Calculations on TiIr3O8 (C2/m) with PBE yield a unit cell volume (24 atoms) of 261.3 Å³. With r²SCAN, we obtain for β-HGaO2 (Pmn21) a unit cell volume of 63.12 Å³ and a number of atoms in the cell of 8. With MACE-MPA-0 (machine-learned potential), we obtain for NbNiSi (F-43m) a unit cell volume (12 atoms) of 180.8 Å³. With PBE+U, we obtain for Eu2Os3Ga10 (P4/mbm) a volume of the conventional unit cell of 534.0 Å³ and a number of formula units Z of 2. Calculations on MgWO4 (magnesium tungsten oxide) (I41/a) with LDA yield a unit cell volume (24 atoms) of 248.8 Å³. With PBEsol, we obtain for AgAlSiTeSe3 (P1) a conventional cell volume (Z = 1) of 177.1 Å³. With LDA, we obtain for Pb5S2SeTe2 (I4mm) a unit cell volume of 580.9 Å³ and a number of formula units Z of 2. With LDA, we obtain for MgCu5S5Se (P3m1) a unit-cell volume (12 atoms) of 215.0 Å³. Calculations on LuTi2Ir2 (I4/mmm) with HSE12 yield a unit cell volume (Z = 2) of 187.7 Å³. With r²SCAN+rVV10, we obtain for InTaI6 (C2/m) a conventional cell volume (Z = 2) of 638.9 Å³. With r²SCAN+U, we obtain for CdNi(TeO3)2 (P1) a unit cell volume of 137.6 Å³ and a number of atoms in the cell of 10. With r²SCAN+U, we obtain for FeTiO3 (ferrous titanate) (Cc) a volume of the conventional unit cell (20 atoms) of 210.6 Å³. Calculations on TiNb2Ru3 (P4/mmm) with PET-OMAD-S (machine-learned potential) yield a conventional cell volume of 89.93 Å³ and a number of atoms in the cell of 6. With r²SCAN, we obtain for CoPt5 (P4/mmm) a unit-cell volume of 88.02 Å³ and a number of formula units Z of 1. With r²SCAN, we obtain for CdS (cadmium(II) sulfide) (R3m) a cell volume V (hexagonal axes, Z = 18) of 914.1 Å³. With r²SCAN+U, we obtain for cubic perovskite strontium ferrate(IV) (Pm-3m) a unit cell volume of 57.05 Å³ and a number of atoms in the cell of 5. With AM05, we obtain for HfNbO4 (I-4m2) a unit-cell volume of 160.7 Å³ and a number of atoms in the cell of 12. Calculations on Sn4As3I (R-3m) with r²SCAN+rVV10 yield a volume of the unit cell (hexagonal axes) of 640.3 Å³ and a number of formula units Z of 3. With r²SCAN, we obtain for Li2BaBiP (I4mm) a unit cell volume (Z = 2) of 244.1 Å³ and a volume per atom of 24.41 Å³. Calculations on YInGa2Al2P6 (Cm) with MACE-MPA-0 (machine-learned potential) yield a volume of the conventional unit cell of 555.5 Å³, a number of atoms in the cell of 24 and a volume per atom of 23.15 Å³. With PBE, we obtain for DyNi9P2 (I41/amd) a conventional cell volume of 574.6 Å³ and a number of atoms in the cell of 48. With PET-OMat-S (machine-learned potential), we obtain for RhNi3 (I4/mmm) a cell volume V (Z = 2) of 93.91 Å³ and a volume per atom of 11.74 Å³. Calculations on RbTl2SbF6 (P1) with r²SCAN+rVV10 yield a cell volume (10 atoms) of 197.9 Å³. With PBE+D3(BJ), we obtain for PbSiS4 (P-4m2) a cell volume of 140.4 Å³, a number of atoms in the cell of 6 and a volume per atom of 23.39 Å³.